{"compound": "C6H22N2O6P2", "space_group": "P21/c", "method": "r2SCAN+rVV10", "energy above hull [meV/atom]": 69, "cohesive energy [eV/atom]": 4.14, "density [g/cm³]": 1.53}
{"compound": "Al2CaSr", "space_group": "Amm2", "method": "r2SCAN", "absorption of a small sphere in water (400 to 700 nm) [μm²/μm³]": 27, "absorption of a small sphere in water (700 to 1350 nm) [μm²/μm³]": 8.0}
{"compound": "CaYNiSe3", "space_group": "C2/m", "method": "HSE06", "theoretical least direct gap [eV]": 1.42}
{"compound": "Cl6Na2PbSr", "space_group": "R3", "system": "fixed Na2SrPbBr6 cell", "method": "MVS", "theoretical band gap [eV]": 5.19}